First-principles data

palladium platinum antimonide (PdPt$_3$Sb$_8$) in R$\bar{3}$, #148 by r2SCAN => shortest Pt–Sb distance 2.69 angstrom, shortest Pd–Sb distance 2.70 angstrom
HfZnAl4 in Cmmm by r2SCAN => closest Al–Al contact distance 2.82 angstrom, shortest Hf–Zn distance 2.83 angstrom
Mg$_3$SeS$_2$ in Cc, #9 by r2SCAN => shortest Mg–S distance 2.45 angstrom, shortest Mg–Se distance 2.55 angstrom
LiPaPN in P4/nmm, #129 by r2SCAN => shortest Pa–N distance 2.27 angstrom, shortest Li–P distance 2.51 angstrom